First-principles data

## cubic Ga₄CdMgO₈ (F4̄3m, No. 216)
DFT-r2SCAN results
frequency of the lowest Γ-point optical mode (negative values denote imaginary frequencies): 135.4 cm-1
mean phonon thermal conductivity κph at a temperature of 300 K: 10.65 W/m·K
direction-averaged lattice contribution to the thermal conductivity at 300 K with every element isotopically pure: 10.78 W/m·K